Computed values

According to r2SCAN+DMFT at 600 K with J = 1 eV and a fixed double counting, TiFe7 (Im-3m) (j: 1.0, double counting: fixed, bands: r2scan, kelvin: 600, wavelength: 5000) has a PM-phase bandgap E$_{g}$ in the DMFT calculation of optical spectra of 0.0 eV, a reflectance at a wavelength of 5000 nm from dynamical mean-field theory of 85 %, a DMFT absorption coefficient at 5000 nm of 31.5 per μm, a ∫σ$_{DMFT}$(ω)dω/∫σ$_{band}$(ω)dω for ħω below 0.5 eV of 59 %, a DMFT solar absorptance of a flat metal surface of 31.4 % and a daylight transmittance of a 10 nm film of the metal from dynamical mean-field theory of 16 %.

According to r2SCAN+DMFT at 600 K with no U on the anions, Ti$_{4}$SmN$_{6}$ (C2/m) (double counting: following, bands: r2scan, kelvin: 600, wavelength: 633) (remark: 4f levels left out) has a PM-phase bandgap E$_{g}$ in the DMFT calculation of optical spectra of 0.0 eV, a reflectance at a wavelength of 633 nm from dynamical mean-field theory of 33 %, a DMFT absorption coefficient at 633 nm of 16.3 per μm, a ∫σ$_{DMFT}$(ω)dω/∫σ$_{band}$(ω)dω for ħω below 0.5 eV of 93 %, a DMFT solar absorptance of a flat metal surface of 67 % and a daylight transmittance at a film thickness of 10 nm from dynamical mean-field theory of 43 %.